DFT results

[HSE06] CsPbF3 (Pnma): unit-cell volume = 453.6 Å³, number of formula units Z = 4, volume per atom = 22.68 Å³